With LDA+U, we obtain for Ba₃HfSn₂O₉ (P-3m1) a static ε_r of 23.4.
Calculations on AgCuGa₂Te₂Se₂ (C2) with r²SCAN and r²SCAN+rVV10 yield a static ε_r of 12.4.
With PBEsol, we obtain for MgHgZn₃S₅ (R3m) (remark: doubtful) a static ε_r of 10.4.
Calculations on Ca₅Ga₆O₁₄ (Cmc2₁) with PBE0 yield a static ε_r of 10.6.
Calculations on Y2Zr2O7 (Fd-3m) with r2SCAN yield a static ε_r of 40.3.
Calculations on MgCr2Se4 (Fd-3m) with r²SCAN and HSE06 yield a static ε_r of 10.4.
Calculations on BiSbB₆O₁₂ (P2) with r²SCANh yield a static ε_r of 9.7.
Calculations on PtS2 (R-3m) with r²SCAN and r²SCAN+rVV10 yield a static ε_r of 10.2.
With PBEsol, we obtain for Ba2AgAuO4 (C2/m) (remark: doubtful) a static ε_r of 18.5.
Calculations on RbKMgH₄ (I4mm) with r2SCAN yield a static ε_r of 7.3.
With PBEsol, we obtain for Cs₂Mg₂Au₂Se₃S (Cm) a static ε_r of 10.3.
With r²SCAN and r²SCAN+rVV10, we obtain for alpha-SnSe (Pnma) a static ε_r of 30.5. In experiments on SnSe (Pnma), the static permittivity is 45 (orthorhombic, distorted NaCl).
Calculations on K₂ZnP₄O₁₂ (Cc) with r2SCAN yield a static ε_r of 7.3.
With r2SCAN, we obtain for Sr2Zn2As3 (C2/m) a static ε_r of 18.7.
With PBEsol, we obtain for Mg2Ta2O7 (C2/m) a static ε_r of 14.3.
With r²SCAN0, we obtain for LiF (Fm-3m) a static ε_r of 8.2. In experiments on it, the static permittivity is 9 (298 K).
Calculations on wurtzite GaN (+3% biaxial strain in (10-10), no Poisson relaxation) with r2SCAN yield a static ε_r of 10.9. Experiment gives unstrained GaN (hexagonal, P63mc) a static permittivity of 9 (298 K).
Calculations on CdSiN2 (I-42d) (at 15 GPa) with LDA yield a static ε_r of 9.8.
With r2SCAN, we obtain for In₂GaAlS₆ (C2/c) a static ε_r of 11.2.
With r2SCAN, we obtain for Ba₃Cu₂Sc₂O₅S₂ (I4/mmm) a static ε_r of 22.0.
Calculations on Cu3MgScSe4 (P-43m) with r2SCAN yield a static ε_r of 9.3.
With r²SCAN+U and HSE06, we obtain for Sc3MoO6 (R-3) a static ε_r of 13.4.
With PBEsol, we obtain for Na2W2O7 (Cmce) a static ε_r of 9.2. Experimentally, it has a static permittivity of 8.1 (ceramic, microwave frequency).
With r²SCAN+U and HSE06, we obtain for MgV₅O₁₀ (P1) a static ε_r of 17.5.